r2SCAN+rVV10 predicts that monoclinic C10H11F3O2S (P21) has an electron effective mass along c of 1.4 m0, a me* along b of 1.6 m0 and an effective mass of electrons normal to the (100) plane of 41 m0.
r2SCAN+rVV10 predicts that monoclinic RbNaNpCl5 (C2/c) has a m* of holes at 8° from the c-axis of 4.8 m0 and a hole effective mass at 8° from the a* axis of 20 m0.
r2SCAN+rVV10 with HSE06 band edges gives C on Bi's site in Ba2MgBiSb (Cmc21) (in the growth that favours it most) a midgap formation energy of 2.83 eV.
r²SCAN predicts that rhombohedral Na2TaBiO6 (R3) (P = 8 GPa) (remark: without LO-TO splitting) has an ω_max(Γ) of 874 cm⁻¹.
r²SCAN gives orthorhombic LaRhSn2 (Cmcm) a cell volume per atom of 24.3 A^3/atom.
r²SCAN gives trigonal PtSnMoTe6 (P3m1) a density of states within about 0.2 eV of the Fermi energy of 0.507 states/eV per atom.
r2SCAN+rVV10 gives tetragonal Mg2Cd3TeS4 (I-4m2) a pressure coefficient of the highest-frequency mode of 4.8 cm-1/GPa, a mode Grüneisen parameter γ(ω_max) of 0.74, a minimum mode Grüneisen parameter γ_min (ω ≥ 50 cm-1) of -0.9 and a K0 of 56 GPa.
HSE gives the (001) facet of monoclinic Li4SeO5 (C2/c) (top layer Li, then O and Li, from the bulk band edges) an E_vac − E_CBM of 1.83 eV.